Computed values

Task: estimate the r²SCAN+rVV10 result for BaGeP (#11).
Answer: ρλ figure of merit along the worst transport axis 61.3 ×10⁻¹⁶ Ω m²

Task: estimate the r²SCAN+rVV10 result for Ba3ScTe5 (#193).
Answer: bulk elastic modulus 36 GPa

Task: estimate the DFT (r2SCAN) result for As2CeCo2 (#139).
Answer: volume-normalized absorption cross section of a small nanosphere in water (400–700 nm) 18 μm²/μm³ and volume-normalized absorption cross section of a small nanosphere in water (700–1350 nm) 4.9 μm²/μm³

Task: estimate the SCAN result for CHf4Mg2N (#164) (same cell size and shape as Mg2Ti4CN).
Answer: density of states within about 0.2 eV of the Fermi energy 0.653 states/eV per atom

Q: What does DFT (r2SCAN) give for Sn substituting for In (site 1 of 3) in Ag2In (P-6m2) (1 in 16)?
A: The unit cell dimension a is 3.083 Å, the unit cell dimension c is 28.37 Å, the average distance from the dopant site to its 12 nearest neighbors is 3.062 Å and the ΔV_atom/V_atom is 0.312 %.

Q: What does r²SCAN+U give for BeMgO2 (#156)?
A: The magnetic moment per atom is 0.00 μ_B/atom.

Q: What does DFT (r2SCAN) give for the (010) facet of Ag2In4La3 (#12) (top layer Ag2In4La3, then Ag2In4La3)?
A: The tensile surface stress τ averaged over in-plane directions is 1.0 N/m.

Task: estimate the r²SCAN with spin–orbit coupling result for tachyhydrite (CaMg2Cl6·12H2O).
Answer: spin splitting ΔE_VB 0.00 meV, α (VB spin splitting) 0.00 eV Å, CB spin splitting 0.00 meV and conduction band spin splitting parameter α_c 0.00 eV Å

Q: What does DFT (r2SCAN) give for INiO6Sc (#163)?
A: The theoretical min. direct gap is 2.53 eV and the theoretical energy gap including spin-orbit interaction is 2.40 eV.

Q: What does r²SCAN with HSE06 band edges give for a substitutional F impurity at the O site in BiO11Sr2V3 (#2) (atomic position 2i: 0.08, 0.26, 0.97)?
A: The (+/0) thermodynamic transition level above the valence band edge is 2.88 eV and the donor ionization energy (+/0) is 1.17 eV.

Q: What does r²SCAN+rVV10 with HSE06 band edges give for the Se vacancy in BiInSe3 (#160) (lattice site 3a (0 0 0.82), growth environment most favourable for its incorporation) (remark: further charges may be stable)?
A: The formation energy (E_F = E_g/2) is 1.08 eV.

Q: What does mBEEF give for Co3Ni5 (#10)?
A: The density of states within about 0.4 eV of the Fermi energy is 0.859 states/eV per atom, the electron spin polarization in an energy window around E_F is -67.92 % and the largest atomic spin magnetic moment is 1.957 Bohr magnetons.